DFT results

crystal	symmetry	method	result
RhFeKCl6	#149	r2SCAN+U+rVV10	ab-plane hole mass 26 m0; hole eff. mass (c direction) 43 m0
InScNa2Si4O12	#5	r2SCAN	hole effective mass at 12 degrees from the crystallographic c direction 3.4 m0; effective mass of holes in the b direction 5.8 m0; valence-band hole effective mass at an angle of 12° to the reciprocal axis a* 9.8 m0
RbTlMnCl4	P21/m	r2SCAN+U+rVV10	hole effective mass at 7 degrees from the crystallographic c direction 7.6 m0; effective mass of holes in the b direction 19 m0; valence-band hole effective mass at an angle of 7° to the reciprocal axis a* 41 m0
TaO5As	#85	r2SCAN	ab-plane hole mass 6.4 m0; hole eff. mass (c direction) 2.3 m0